First-principles data

Q: What does r²SCAN give for cubic GaAcO3 (Pm-3m)?
A: The net magnetization is 0.00 μB per atom.

Task: estimate the r²SCAN result for tetragonal Bi2Ca2Sr3O2 (P-4m2) (remark: doubtful: the cell and its end members may not have kept one structure).
Answer: mixing energy relative to Sr5Bi2O2 and Ca5Bi2O2 in the P4/mmm structure 33.80 meV atom⁻¹

Q: What does a photodiode's simulation (drift-diffusion from r2SCAN and HSE06, with an input set by hand) give for monoclinic AlInSeS2 (Cc) (wavelength: 193, thickness: 2000, diameter: 80, bias: 5, gap: HSE06, bands: semilocal, electron mobility: 200) (remark: with an input set by hand)?
A: The photodiode cut-off frequency is 7.90 GHz, the QE at 193 nm is 100 %, the efficiency-bandwidth product is 7.90 GHz and the saturation current density J_sat is 487.3 A/cm².

Q: What does r2SCAN+rVV10 give for Re(0001) deposited on MgAl2O4(001)?
A: The interface distance d_int is 2.55 Å.